Calculated properties

| crystal | space group | case | method | remark | result |
|---|---|---|---|---|---|
| BaCa2V2O8 | R-3m, no. 166 | - | r²SCAN | - | number of electrons in occupied 5p states per Ba atom 5.9; occupied Ba 5p band centre relative to the VBM -9.52 eV; number of electrons in occupied 3d states per V atom 3.0; occupied V 3d band centre relative to the VBM -2.85 eV; number of electrons in occupied 2p states per O atom 5.0; occupied O 2p band centre relative to the VBM -1.79 eV |
| beta-V2O(PO4) | I4_1/amd, no. 141 | - | r2SCAN+U | has imaginary modes | min. phonon freq. (imag. as negative) -51 1/cm |
| Y2AlInO6 | P21/c | - | MACE-MPA-0+D3(BJ) (machine-learned potential) | - | K_0 180 GPa |
| CuSnAs2 | I-42d, no. 122 | - | r²SCAN | - | ε″ (interband, 3 eV) 9.4; ε″ (interband, 5 eV) 9.3 |
| HfZr2MoC4 | P-1 | - | TM | - | average DOS within approximately ±0.4 eV of the Fermi level 0.332 states/eV per atom |
| Ni6PtSb | P-6m2, no. 187 | - | r²SCAN | - | mean net atomic charge of Ni from Bader analysis 0.06 e; mean net atomic charge of Pt from Bader analysis -0.67 e; mean net atomic charge of Sb from Bader analysis 0.32 e |
| SrPdGe2Si | I4mm, no. 107 | - | r²SCAN | - | bare Drude plasma energy 5.45 eV; minimum unscreened plasma energy over polarizations 4.41 eV; position of the lowest plasmon resonance 14.21 eV; −ε′/ε″ (633 nm) 0.18; solar absorptance α_s (opaque) 40 %; fraction of daylight transmitted by a 10-nm-thick film 36 % |
| CaPdSn | P-62m, no. 189 | - | r²SCAN | - | reflectivity for light of wavelength 450 nm 48 %; reflectivity for light of wavelength 550 nm 55 %; reflectivity for light of wavelength 633 nm 55 %; reflectivity for light of wavelength 650 nm 56 % |
| TiPtP | P-62m | - | r²SCAN | - | bare Drude plasma energy 2.61 eV; minimum unscreened plasma energy over polarizations 2.52 eV; position of the lowest plasmon resonance 21.25 eV; solar absorptance α_s (opaque) 48 %; fraction of daylight transmitted by a 10-nm-thick film 22 %; width of the hyperbolic region 0.00 eV |
| BaSrPdCu | R3m, no. 160 | - | r2SCAN+rVV10 | - | elastic stiffness C11 56.5 GPa; elastic stiffness C12 26.6 GPa; elastic stiffness C13 8.9 GPa; elastic stiffness C33 30.6 GPa; elastic stiffness C44 4.2 GPa; elastic stiffness C14 1.7 GPa |
| Ca2Ag5Zn2 | P4/mmm, no. 123 | - | r²SCAN | - | modulus of rigidity (G) 16.4 GPa; Young's modulus E 45.2 GPa; Poisson's coefficient ν 0.38; D_calc 6.87 g/cc; B 63.8 GPa; elastic anisotropy index Aᵁ 0.99 |
| CrCu8 | I4/mmm, no. 139 | - | r²SCAN | - | a-axis lattice constant 7.660 Å; c-axis lattice parameter 3.648 Å; D_calc 8.695 g/cc; average distance from each atom to its closest neighbor 2.518 Å; min. internuclear distance 2.506 Å |
| Li3GaSiO5 | Pna2_1, no. 33 | 600 K | r²SCAN | - | κ_L 5.3 W/(m·K); isotopically pure lattice thermal conductivity 5.3 W/(m·K); polycrystalline lattice thermal conductivity (100 nm grain size) 4.0 W/(m·K); lattice component of thermal diffusivity 1.4 mm²/s; heat capacity at constant volume (C_v) 3.64 MJ/(m³ K); heat-capacity-weighted anharmonic linewidth (% of frequency) 3.0 |
| BaSn3Te4 | Cmmm, no. 65 | electrons | r2SCAN + SOC | The undoped crystal's own electrons and holes change the coefficient by 10 μV/K or more up to 10¹⁸ per cm³ at 600 K and up to 10¹⁹ at 900 K, and the second set's often at heavier doping and lower temperature too. Those values hang on the gap, and on giving electrons and holes the same relaxation time. r2SCAN usually makes a gap too narrow. HSE06 gives these bands a gap of 0.41 eV | thermopower at room temperature for a doping level of 1e+18 cm⁻³ -242 μV/K; thermopower at room temperature for a doping level of 1e+19 cm⁻³ -117 μV/K; thermopower at room temperature for a doping level of 1e+20 cm⁻³ -67 μV/K |
| kagome iron monostannide | - | - | r²SCAN | - | real part ε_1 of the complex permittivity for 633 nm light -4.8; imaginary part of the dielectric function at 633 nm 15 |
| CuGeF6 | P2_1/c, no. 14 | - | r²SCAN | - | magnetization M 0.12 μB per atom |
| SnO | Pbcm | electrons | r2SCAN + SOC | - | thermopower at 900 K for a doping level of 1e+18 cm⁻³ -670 μV/K; thermopower at 900 K for a doping level of 1e+19 cm⁻³ -472 μV/K; thermopower at 900 K for a doping level of 1e+20 cm⁻³ -279 μV/K; thermopower at 900 K for a doping level of 1e+21 cm⁻³ -113 μV/K |
| ScVCl6 | C2/c, no. 15 | - | r2SCAN+U+rVV10 | - | mean atomic spin moment of vanadium including its induced spin density 2 Bohr magnetons |
| Fe3Pd3Pt2Ni2 | Pm, no. 6 | - | GGA-PBEsol | - | calculated VBM–CBM gap 0.00 eV |
| Bi2FeSbO8 | Cmmm | - | r2SCAN+U | - | K_0 164 GPa |
| interface of In0.1875Al0.125Ga0.6875N with GaN grown on GaN(10−10) | - | - | HSE06 + SOC | - | conduction band step from the first layer to the second layer 0.323 eV; calculated energy gap of the first layer 2.790 eV; calculated energy gap of the second layer 3.222 eV |
| LaCeSiCl2 | P3m1, no. 156 | - | r2SCAN+rVV10 | - | calculated minimum direct band gap 0.18 eV |
| Sc2CSb | R-3m, no. 166 | - | r²SCAN | - | colour parameter L* 76; CIELAB a* 1; b* 3; metric chroma C*_ab 3 |
| lithium tetraamidoaluminate | P2_1/c, no. 14 | self-trapped hole | r2SCAN+rVV10 | - | E_ST 0.99 eV; trap level above the valence band edge 2.72 eV; lattice deformation energy 1.73 eV |